Computed values

| formula | symmetry | method | result |
|---|---|---|---|
| BiTiNbO6 | P-31c | r2SCAN meta-GGA | n-type DOS effective mass 2.7 m₀; effective density of states in the conduction band at 300 K 1.1e+20 cm^-3; energy offset of the second conduction band from the first 0.01 eV; m<sub>h</sub>* 0.57 m₀; effective hole mass for density of states calculations 0.56 m₀; valence band effective density of states N<sub>v</sub> at 300 K 1.1e+19 cm^-3 |
| NaGaHfBr<sub>6</sub> | P-31c, No. 163 | r2SCAN+rVV10 | n-type DOS effective mass 2.1 m₀; effective density of states in the conduction band at 300 K 7.6e+19 cm^-3; energy offset of the second conduction band from the first 0.21 eV; m<sub>h</sub>* 0.62 m₀; effective hole mass for density of states calculations 0.59 m₀; valence band effective density of states N<sub>v</sub> at 300 K 1.1e+19 cm^-3 |
| KYb(SO<sub>4</sub>)<sub>2</sub> | P-1, No. 2 | r2SCAN meta-GGA | n-type DOS effective mass 12 m₀; effective density of states in the conduction band at 300 K 1.1e+21 cm^-3; energy of the next same-spin conduction band above the lowest conduction band 0.00 eV; m<sub>h</sub>* 9.7 m₀; effective hole mass for density of states calculations 7.7 m₀; valence band effective density of states N<sub>v</sub> at 300 K 5.4e+20 cm^-3 |
| AgZn<sub>2</sub>WO<sub>6</sub> | P2<sub>1</sub>/c, No. 14 | r2SCAN meta-GGA | n-type DOS effective mass 3.4 m₀; effective density of states in the conduction band at 300 K 1.6e+20 cm^-3; energy of the next same-spin conduction band above the lowest conduction band 0.00 eV; m<sub>h</sub>* 3.9 m₀; effective hole mass for density of states calculations 5.8 m₀; valence band effective density of states N<sub>v</sub> at 300 K 3.5e+20 cm^-3 |
| CuMnBr<sub>3</sub> | P2<sub>1</sub>/m, No. 11 | r2SCAN+U+rVV10 | n-type DOS effective mass 0.34 m₀; effective density of states in the conduction band at 300 K 5e+18 cm^-3; energy of the next same-spin conduction band above the lowest conduction band 0.20 eV; m<sub>h</sub>* 5.0 m₀; effective hole mass for density of states calculations 7.9 m₀; valence band effective density of states N<sub>v</sub> at 300 K 5.5e+20 cm^-3 |
| K<sub>4</sub>Mo<sub>2</sub>O<sub>6</sub>S<sub>2</sub>·3H<sub>2</sub>O | C2/c, No. 15 | r2SCAN meta-GGA | n-type DOS effective mass 6.5 m₀; effective density of states in the conduction band at 300 K 4.2e+20 cm^-3; energy offset of the second conduction band from the first 0.00 eV; m<sub>h</sub>* 19 m₀; effective hole mass for density of states calculations 14 m₀; valence band effective density of states N<sub>v</sub> at 300 K 1.3e+21 cm^-3 |
| Rb<sub>3</sub>CuNi<sub>2</sub>F<sub>9</sub> | C2/m, No. 12 | r2SCAN+U | n-type DOS effective mass 4.9 m₀; effective density of states in the conduction band at 300 K 2.7e+20 cm^-3; energy of the next same-spin conduction band above the lowest conduction band 2.53 eV; m<sub>h</sub>* 33 m₀; effective hole mass for density of states calculations 15 m₀; valence band effective density of states N<sub>v</sub> at 300 K 1.5e+21 cm^-3 |
| TbHoN<sub>2</sub> | R-3m, No. 166 | r2SCAN meta-GGA | n-type DOS effective mass 0.54 m₀; effective density of states in the conduction band at 300 K 1e+19 cm^-3; m<sub>h</sub>* 0.46 m₀; effective hole mass for density of states calculations 1.1 m₀; valence band effective density of states N<sub>v</sub> at 300 K 3e+19 cm^-3; energy separation between the two highest valence bands 0.00 eV |
| Dy<sub>2</sub>SiO<sub>4</sub>Se | Pbcm, No. 57 | r2SCAN meta-GGA | n-type DOS effective mass 3.1 m₀; effective density of states in the conduction band at 300 K 1.4e+20 cm^-3; energy offset of the second conduction band from the first 0.02 eV; m<sub>h</sub>* 0.95 m₀; effective hole mass for density of states calculations 4.6 m₀; valence band effective density of states N<sub>v</sub> at 300 K 2.5e+20 cm^-3 |
| CsRb<sub>3</sub>K<sub>2</sub>F<sub>6</sub> | C2/m, No. 12 | r2SCAN meta-GGA | n-type DOS effective mass 0.49 m₀; effective density of states in the conduction band at 300 K 8.6e+18 cm^-3; energy offset of the second conduction band from the first 1.64 eV; m<sub>h</sub>* 4.6 m₀; effective hole mass for density of states calculations 22 m₀; valence band effective density of states N<sub>v</sub> at 300 K 2.6e+21 cm^-3 |
| Rb<sub>2</sub>NiRhF<sub>6</sub> | I4/mmm, No. 139 | r2SCAN+U | n-type DOS effective mass 4.0 m₀; effective density of states in the conduction band at 300 K 2e+20 cm^-3; energy of the next same-spin conduction band above the lowest conduction band 0.43 eV; m<sub>h</sub>* 2.1 m₀; effective hole mass for density of states calculations 4.9 m₀; valence band effective density of states N<sub>v</sub> at 300 K 2.7e+20 cm^-3 |
| BaNiPdO<sub>4</sub> | Imma, No. 74 | r2SCAN+U | n-type DOS effective mass 2.4 m₀; effective density of states in the conduction band at 300 K 9.1e+19 cm^-3; energy of the next same-spin conduction band above the lowest conduction band 0.06 eV; ΔE from CBM to opposite-spin CBM 0.05 eV; m<sub>h</sub>* 1.6 m₀; effective hole mass for density of states calculations 1.2 m₀ |
| Na<sub>2</sub>Pd(SeO<sub>3</sub>)<sub>2</sub> | C2/m, No. 12 | r2SCAN meta-GGA | n-type DOS effective mass 5.0 m₀; effective density of states in the conduction band at 300 K 2.8e+20 cm^-3; energy offset of the second conduction band from the first 1.97 eV; m<sub>h</sub>* 9.9 m₀; effective hole mass for density of states calculations 20 m₀; valence band effective density of states N<sub>v</sub> at 300 K 2.2e+21 cm^-3 |
| KCe(SO<sub>4</sub>)<sub>2</sub> | P-1, No. 2 | r2SCAN+U | n-type DOS effective mass 32 m₀; effective density of states in the conduction band at 300 K 4.5e+21 cm^-3; energy of the next same-spin conduction band above the lowest conduction band 0.00 eV; ΔE from CBM to opposite-spin CBM 0.88 eV; effective hole mass for density of states calculations 28 m₀; valence band effective density of states N<sub>v</sub> at 300 K 3.7e+21 cm^-3 |
| Li<sub>2</sub>ZrCl<sub>6</sub> | R-3, No. 148 | r2SCAN+rVV10 | n-type DOS effective mass 11 m₀; effective density of states in the conduction band at 300 K 9.5e+20 cm^-3; energy offset of the second conduction band from the first 0.01 eV; m<sub>h</sub>* 1.7 m₀; effective hole mass for density of states calculations 3.6 m₀; valence band effective density of states N<sub>v</sub> at 300 K 1.7e+20 cm^-3 |
| spinel ZnCr<sub>2</sub>Se<sub>4</sub> | - | r2SCAN meta-GGA | n-type DOS effective mass 0.16 m₀; effective density of states in the conduction band at 300 K 1.6e+18 cm^-3; energy of the next same-spin conduction band above the lowest conduction band 0.79 eV; ΔE from CBM to opposite-spin CBM 0.24 eV; m<sub>h</sub>* 2.6 m₀; effective hole mass for density of states calculations 3.7 m₀ |
| Ba2SrS3 | Immm | r2SCAN+rVV10 | n-type DOS effective mass 0.88 m₀; effective density of states in the conduction band at 300 K 2.1e+19 cm^-3; energy offset of the second conduction band from the first 0.63 eV; m<sub>h</sub>* 0.92 m₀; effective hole mass for density of states calculations 2.3 m₀; valence band effective density of states N<sub>v</sub> at 300 K 8.9e+19 cm^-3 |
| Sr<sub>2</sub>NpO<sub>2</sub>N<sub>2</sub> | I4/mmm, No. 139 | r2SCAN meta-GGA | n-type DOS effective mass 4.8 m₀; effective density of states in the conduction band at 300 K 2.7e+20 cm^-3; energy of the next same-spin conduction band above the lowest conduction band 0.00 eV; m<sub>h</sub>* 0.46 m₀; effective hole mass for density of states calculations 1.6 m₀; valence band effective density of states N<sub>v</sub> at 300 K 4.9e+19 cm^-3 |